Calculated properties

compound & symmetry & functional & result \\
\hline
WTa₄ & I4/m & DFT (r2SCAN) & ⟨V_Bader⟩(Ta) 17.1 Å^3; ⟨V_Bader⟩(W) 19.7 Å^3 \\
cerium ditelluride & P4/nmm & r²SCAN+rVV10 & ⟨V_Bader⟩(Ce) 21.8 Å^3; ⟨V_Bader⟩(Te) 35.6 Å^3 \\
Zn₂Nb₃Ti₂ & C2/m & DFT (r2SCAN) & ⟨V_Bader⟩(Ti) 12.6 Å^3; ⟨V_Bader⟩(Nb) 18.8 Å^3; ⟨V_Bader⟩(Zn) 17.5 Å^3 \\
NbScCd₂O₆ & P2₁/c & DFT (r2SCAN) & ⟨V_Bader⟩(Cd) 13.9 Å^3; ⟨V_Bader⟩(Sc) 8.2 Å^3; ⟨V_Bader⟩(Nb) 8.8 Å^3; ⟨V_Bader⟩(O) 12.5 Å^3 \\